Q: What does MACE-MPA-0 (machine-learned potential) give for InCrO2 (R-3m)?
A: The unit cell volume (hexagonal axes) is 161.4 Å³ and the number of formula units Z is 3.

Task: estimate the MACE-MPA-0 (machine-learned potential) result for cubic Nb2VMn (Fm-3m, no. 225).
Answer: unit cell volume 242.1 Å³ and number of formula units Z 4

Q: What does r²SCAN+rVV10 give for monoclinic TaHf2S4Se2 (Cm, no. 8)?
A: The unit cell volume is 400.7 Å³, the number of atoms in the cell is 18 and the volume per atom is 22.26 Å³.

Task: estimate the r²SCANh result for triclinic ScAl31C16Se8S8 (P1, no. 1).
Answer: unit cell volume (64 atoms) 1017 Å³

Task: estimate the HSE06 result for rhombohedral In4BSb5 (R3m, no. 160).
Answer: unit cell volume (hexagonal axes, 30 atoms) 949.9 Å³

Q: What does rigid-ion Morse (force field) give for θ-Al2O3 (C2/m, no. 12)?
A: The unit cell volume (20 atoms) is 178.6 Å³.

Q: What does PBEsol give for hexagonal La2Ni8GaCu (P-6m2, no. 187)?
A: The unit cell volume is 170.0 Å³ and the number of formula units Z is 1.

Q: What does PBEsol give for triclinic Cu2CdGeSe2Te2 (P1, no. 1)?
A: The unit cell volume (Z = 1) is 201.5 Å³ and the volume per atom is 25.19 Å³.